According to r2SCAN+rVV10, bilayer VSiTe3 has a normal stiffness of 45.8 GPa/nm, a shear stiffness of 15.3 GPa/nm and a gap between the layers' outermost nuclei of 3.42 Å.
At the r2SCAN+rVV10 level, 2L graphene shows a normal stiffness of 107.4 GPa/nm, a shear stiffness of 12.6 GPa/nm and a gap between the layers' outermost nuclei of 3.382 Å.
At the r2SCAN+rVV10 level, a bilayer of Ti2PSe2 shows a normal stiffness of 67.1 GPa/nm, a shear stiffness of 20.4 GPa/nm and a gap between the layers' outermost nuclei of 3.038 Å.
According to r2SCAN+rVV10, a bilayer of NbFeTe3 has a normal stiffness of 48.2 GPa/nm, a shear stiffness of 22.6 GPa/nm and a gap between the layers' outermost nuclei of 2.67 Å.
According to r2SCAN+rVV10, bilayer InTeBr (remark: this method failed a lab check: normal stiffness) has a normal stiffness of 32.6 GPa/nm.
According to r2SCAN+rVV10, a bilayer of BiSe2 has a normal stiffness of 50.7 GPa/nm, a shear stiffness of 13.0 GPa/nm and a gap between the layers' outermost nuclei of 1.801 Å.